1. Hf3CoPt2Ge3 (Amm2, #38): DFT-r2SCAN cell volume 290.6 Å³, number of formula units Z 2, volume per atom 16.14 Å³
2. Zn2ScGa3O8 (R-3m, #166): DFT-PBEsol unit cell volume (hexagonal axes) 449.9 Å³, number of atoms in the cell 42, volume per atom 10.71 Å³
3. Fe2Ni3 (I4/mmm): DFT-r2SCAN unit cell volume (Z = 2) 110.3 Å³
4. NiIr (Fd-3m, #227): MACE-MPA-0 (machine-learned potential) conventional cell volume 416.3 Å³, number of atoms in the cell 32
5. LiPbOBr (P4/nmm): DFT-r2SCAN volume of the conventional unit cell 187.6 Å³, number of atoms in the cell 8, volume per atom 23.45 Å³
6. SnMoSeTe3 (P-6m2, #187): r2SCAN+rVV10 unit cell volume (12 atoms) 326.3 Å³
7. CoRu2Sb (Fm-3m, #225): DFT-PBEsol volume of the unit cell (Z = 4) 227.0 Å³
8. Gd2RhAl3 (P63/mmc): DFT-r2SCAN volume of the conventional unit cell 233.5 Å³, number of formula units Z 2
9. MgAgInSn (Cm): OFR2 unit cell volume 187.6 Å³, number of atoms in the cell 8
10. Ca4Cu6AlInSn8 (I-42m): DFT-PBEsol cell volume V 860.8 Å³, number of formula units Z 2
11. TeAsI (P3m1, #156): r2SCAN+D3(BJ) unit cell volume (Z = 1) 95.60 Å³
12. VAu3Cu2 (P4/mmm, #123): DFT-HSE06 (remark: not the ground state; doubtful) cell volume (6 atoms) 89.40 Å³